{"formula": "B1 Mg1", "sg": "R-3m", "xc": "r2SCAN", "relative increase in electrical resistivity with temperature at room temperature [% per K]": 0.56, "ρ(77 K) [micro-ohm cm]": 0.26, "ρ_wire (8 nm, 300 K, best of three axes) [micro-ohm cm]": 19, "current-weighted average electron MFP ⟨ℓ⟩ at room temperature [nm]": 29, "Drude scattering time τ at room temperature [fs]": 25, "electron thermal conductivity ke at room temperature (WF law) [W m⁻¹ K⁻¹]": 130}
{"formula": "rock-salt ThC", "sg": "Fm-3m", "xc": "PBEsol with spin–orbit coupling", "relative increase in electrical resistivity with temperature at room temperature [% per K]": 0.41, "ρ(77 K) [micro-ohm cm]": 5.5, "ρ_wire (8 nm, 300 K, best of three axes) [micro-ohm cm]": 79, "current-weighted average electron MFP ⟨ℓ⟩ at room temperature [nm]": 2.3, "Drude scattering time τ at room temperature [fs]": 5.1, "electron thermal conductivity ke at room temperature (WF law) [W m⁻¹ K⁻¹]": 11}
{"formula": "La2Rh4GaGe3", "sg": "P-4m2", "xc": "r2SCAN", "relative increase in electrical resistivity with temperature at room temperature [% per K]": 0.35, "ρ(77 K) [micro-ohm cm]": 16, "ρ_wire (8 nm, 300 K, best of three axes) [micro-ohm cm]": 67, "current-weighted average electron MFP ⟨ℓ⟩ at room temperature [nm]": 2.2, "Drude scattering time τ at room temperature [fs]": 4.6, "electron thermal conductivity ke at room temperature (WF law) [W m⁻¹ K⁻¹]": 9.6}
{"formula": "η-Ti3NiAl2O", "xc": "r2SCAN", "relative increase in electrical resistivity with temperature at room temperature [% per K]": 0.41, "ρ(77 K) [micro-ohm cm]": 12, "ρ_wire (8 nm, 300 K, best of three axes) [micro-ohm cm]": 170, "current-weighted average electron MFP ⟨ℓ⟩ at room temperature [nm]": 2.6, "Drude scattering time τ at room temperature [fs]": 12, "electron thermal conductivity ke at room temperature (WF law) [W m⁻¹ K⁻¹]": 5.5}